Simulation summary

When ordered Cs1.5Li1.5As [R-3m] is calculated with GGA-PBEsol, the conduction-band effective mass is 0.19 m_e.

When the (100) surface of LaZn4 [Cmcm] (9.4 Å film) is calculated with r2SCAN+SOC, the N(E) within ~0.2 eV of E_F is 0.628 states/eV per atom.

We ran r²SCAN on Ga4HgP4Se [R3m] (300 K) and found that its median speed of heat-carrying phonons along the highest-κ direction is 1.8 km/s and its median lifetime of heat-carrying phonons along the direction of highest thermal conductivity is 11 ps.

When the (113) surface of Tl2Cd13Te16 [P-4m2] is calculated with r2SCAN+rVV10 (remark: perhaps lowered by a distortion), the E_surf is 0.5 J m⁻².